CHGNet 0.3.0 (machine-learned potential) gives H4 Lu2 S2 Sr1 (I4/mmm, no. 139) (+1% uniaxial strain along [100], other dimensions held) a lowest optical phonon at the zone centre (negative if imaginary) of -127.0 cm⁻¹. DFT (r2SCAN) gives cubic trihafnium tetranitride (+3% uniaxial strain along [110]) a lowest optical phonon at the zone centre (negative if imaginary) of 85.33 cm⁻¹.